DFT results

Compound, Space group, Theory, Result
AlGa2PAs2, Cm, MACE-MPA-0 (machine-learned potential), unit cell volume (12 atoms) 271.0 Å³; volume per atom 22.58 Å³
K6H2ClF3, Cm, r2SCAN+D3(BJ), unit cell volume (Z = 2) 512.9 Å³
ThPt2Si2 (thorium platinum silicide), I4/mmm, DFT (LDA), unit cell volume (10 atoms) 174.3 Å³
chalcopyrite MgGeAs2, -, DFT-r2SCAN, unit cell volume 394.4 Å³; number of formula units Z 4
Pt12Ni2Ru, I4/m, DFT-PBEsol, unit cell volume 430.9 Å³; number of atoms in the cell 30
Ba2Co2As2Cl, I4/mmm, r2SCAN+rVV10, unit cell volume (Z = 2) 317.5 Å³
LiAgIn2S4, I-4, DFT-PBEsol, unit cell volume 370.1 Å³; number of atoms in the cell 16
trigonal Bi2Mg3, -, PET-OMat-S (machine-learned potential), unit cell volume (Z = 1) 143.3 Å³
Sr3Cr2O8, R-3m, DFT-r2SCAN, "unit cell volume (hexagonal axes, Z = 3) 539.8 Å³"
NaAgNb2O6, Pmc21, DFT-r2SCAN, unit cell volume (Z = 2) 242.4 Å³
Ti7Cu3Al4 intermetallic, P4mm, MACE-MPA-0 (machine-learned potential), unit cell volume (Z = 1) 216.0 Å³
low cristobalite (SiO2), -, DFT-PBEsol, unit cell volume 179.3 Å³; number of formula units Z 4